Task: estimate the r²SCAN with HSE06 band edges result for a N atom occupying a Se lattice site in Ca$_{3}$SeS$_{2}$ [P-3m1].
Answer: unpaired electron count at charge +1 2, unpaired electron count at charge 0 1 and unpaired electron count at charge -1 0.00

Task: estimate the r²SCAN+rVV10 with HSE06 band edges result for antisite Y on the Au sublattice in YAuS$_{2}$ [R-3m] (remark: further charges may be stable).
Answer: unpaired electron count at charge +2 0.00, unpaired electron count at charge +1 1 and unpaired electron count at charge 0 0.00

Task: estimate the r²SCAN with HSE06 band edges result for Ca on Al's site in Ca3AlP3 [Pnma] (remark: further charges may be stable).
Answer: unpaired electron count at charge 0 1 and unpaired electron count at charge -1 0.00

Task: estimate the r²SCAN+rVV10 with HSE06 band edges result for a Te vacancy in 2H-tungsten telluride.
Answer: unpaired electron count at charge 0 0.00 and unpaired electron count at charge -1 1

Task: estimate the r²SCAN with HSE06 band edges result for an O vacancy in strontium zirconium oxide [Pnma] (crystallographic site 4c, frac. coords. [0.48, 0.25, 0.57]) (remark: further charges may be stable).
Answer: unpaired electron count at charge +2 0.00, unpaired electron count at charge +1 1 and unpaired electron count at charge 0 0.00

Q: What does r²SCAN with HSE06 band edges give for interstitial As in alpha-quartz-type boron arsenate (remark: further charges may be stable)?
A: The unpaired electron count at charge +3 is 0.00, the unpaired electron count at charge +2 is 1, the unpaired electron count at charge +1 is 0.00 and the unpaired electron count at charge -1 is 0.00.

Task: estimate the r²SCAN+rVV10 with HSE06 band edges result for S vacancy in Rb6InP3S14 [C2/c] (site 8f at 0.04 0.48 0.13) (remark: From another starting structure this defect rearranged the whole cell, so a lower form exists, its energies are upper limits, and its levels may be wrong).
Answer: unpaired electron count at charge 0 0.00, unpaired electron count at charge -1 1 and unpaired electron count at charge -2 0.00

Q: What does r²SCAN with HSE06 band edges give for a H vacancy in K$_{2}$Sn(NH$_{2}$)$_{6}$ [R-3] (crystallographic site 18f, atomic coordinates (0.04, 0.76, 0.3))?
A: The unpaired electron count at charge +1 is 0.00, the unpaired electron count at charge 0 is 1 and the unpaired electron count at charge -1 is 0.00.